{"compound": "W3Sb7", "space_group": "Im-3m", "method": "the learned potential PET-MAD, at its own relaxed structure and not DFT's", "V0 (MLIP-relaxed structure) [Å³/atom]": 22.54, "formation energy from a machine learning potential at its own optimized geometries [eV/atom]": 0.185, "formation energy with respect to competing phases, with relaxations and energies from the same ML interatomic potential [meV atom⁻¹]": 185}